Calculated properties

Q: What does r²SCAN+D4 give for SbAs2S3I3 [P21]?
A: The mean atomic volume is 31.7 Å3/atom.